r2SCAN run on trigonal Mg₄V₂O₉ (#165), 600 K finished: lattice thermal conductivity within one 100 nm grain (a) = 2.6 W/(m K), lattice thermal conductivity within one 100 nm grain (b) = 2.6 W/(m K), lattice thermal conductivity within one 100 nm grain (c) = 2.6 W/(m K)
r2SCAN+U run on double perovskite Ca₂FeOsO₆ (#14), 300 K finished: lattice thermal conductivity within one 100 nm grain (a) = 3.9 W/(m K), lattice thermal conductivity within one 100 nm grain (b) = 3.8 W/(m K), lattice thermal conductivity within one 100 nm grain (c) = 4.1 W/(m K)
r2SCAN run on monoclinic AgGa₅Se₈ (#5), 600 K finished: lattice thermal conductivity within one 100 nm grain (a) = 0.90 W/(m K), lattice thermal conductivity within one 100 nm grain (b) = 0.98 W/(m K), lattice thermal conductivity within one 100 nm grain (c) = 0.86 W/(m K)
r2SCAN run on monoclinic ordered Zr₀.₅Ti₀.₅O₂ (#13), 600 K finished: lattice thermal conductivity within one 100 nm grain (a) = 3.3 W/(m K), lattice thermal conductivity within one 100 nm grain (b) = 2.7 W/(m K), lattice thermal conductivity within one 100 nm grain (c) = 3.8 W/(m K)
r2SCAN run on orthorhombic HoWB₄ (#55), 300 K finished: lattice thermal conductivity within one 100 nm grain (a) = 14 W/(m K), lattice thermal conductivity within one 100 nm grain (b) = 11 W/(m K), lattice thermal conductivity within one 100 nm grain (c) = 14 W/(m K)
r2SCAN run on monoclinic AgZrSi₂O₇ (#5), 300 K finished: lattice thermal conductivity within one 100 nm grain (a) = 1.9 W/(m K), lattice thermal conductivity within one 100 nm grain (b) = 1.7 W/(m K), lattice thermal conductivity within one 100 nm grain (c) = 2.0 W/(m K)
r2SCAN+U run on orthorhombic DyCrO₃ (#62), 300 K finished: lattice thermal conductivity within one 100 nm grain (a) = 5.3 W/(m K), lattice thermal conductivity within one 100 nm grain (b) = 5.1 W/(m K), lattice thermal conductivity within one 100 nm grain (c) = 4.9 W/(m K)
r2SCAN run on tetragonal Sr₃ZnON₂ (#123), 600 K finished: lattice thermal conductivity within one 100 nm grain (a) = 2.1 W/(m K), lattice thermal conductivity within one 100 nm grain (b) = 2.1 W/(m K), lattice thermal conductivity within one 100 nm grain (c) = 2.3 W/(m K)